DFT results

| compound | symmetry | functional | NN Os–O separation [Å] | NN Cu–O separation [Å] |
|---|---|---|---|---|
| CuOsO4 | P2/c | r²SCAN | 1.80 | 2.00 |